Ca2CrTaO6 (P21/m) | r²SCAN+U | cell volume 230.6 Å³ | number of atoms in the cell 20 | volume per atom 11.53 Å³
niobium(IV) sulfide (NbS2) (P4_2/mnm, tetragonal) | DFT (PBEsol) | unit cell volume 118.6 Å³ | number of formula units Z 2 | volume per atom 19.76 Å³
Ba6RhPd (P-31c, trigonal) | DFT (r2SCAN) | volume of the unit cell 779.5 Å³ | number of atoms in the cell 16 | volume per atom 48.72 Å³
CF-type calcium monoaluminate | r²SCAN+D3(BJ) | volume of the unit cell (Z = 4) 260.6 Å³
MoSbF6 (R-3, rhombohedral) | r²SCAN+rVV10 | volume of the conventional unit cell (hexagonal axes, 24 atoms) 355.1 Å³
cesium tetrachloroplatinate(II) (Cs2PtCl4) (P4/mmm, tetragonal) | DFT (r2SCAN) | cell volume (7 atoms) 260.1 Å³ | volume per atom 37.16 Å³
TaRhTe2 (P3m1, trigonal) | r²SCAN+rVV10 | unit-cell volume (Z = 1) 103.1 Å³
Li3CuSn (R3m, rhombohedral) | r²SCAN+rVV10 | conventional cell volume (hexagonal axes) 235.5 Å³ | number of atoms in the cell 15
ordered Ta0.75Nb0.25P (C2, monoclinic) | DFT (PBEsol) | unit cell volume (16 atoms) 247.8 Å³
ordered W0.5Mo0.5N (Pmm2, orthorhombic) | SevenNet-0 (machine-learned potential) | cell volume V (4 atoms) 41.65 Å³
TlGa(SeO4)2 (P321) | r²SCAN+rVV10 | unit cell volume (12 atoms) 178.1 Å³
perovskite potassium zinc trifluoride (Pm-3m, cubic) | DFT-LDA | volume of the unit cell 62.26 Å³ | number of atoms in the cell 5
Cu5AuGe5BO18 (P1, triclinic) | r²SCAN+U | unit cell volume 491.4 Å³ | number of formula units Z 1 | volume per atom 16.38 Å³
ordered In0.25Ga0.75P (Pmm2, orthorhombic) | GFN1-xTB (tight binding) | unit-cell volume (8 atoms) 185.0 Å³ | volume per atom 23.13 Å³
LiZrIrSn (F-43m, cubic) | DFT (r2SCAN) | unit cell volume 269.4 Å³ | number of formula units Z 4
ordered In0.75Ga0.25As0.5Sb0.5 (P3m1, trigonal) | MACE-MPA-0 (machine-learned potential) | unit cell volume 252.3 Å³ | number of atoms in the cell 8